{"formula": "K2SrP4O12", "sg": "I-4, tetragonal", "case": "at T = 600 K", "xc": "r2SCAN", "cubic-to-harmonic force ratio in percent at classical thermal displacements": 19, "four-phonon percentage of the total scattering rate of heat-carrying phonons": 23, "percentage contribution of tunneling to thermal conductivity": 50}
{"formula": "intermetallic TaNb2Bi", "sg": "P4/nmm, tetragonal", "xc": "r2SCAN", "compression modulus [GPa]": 64}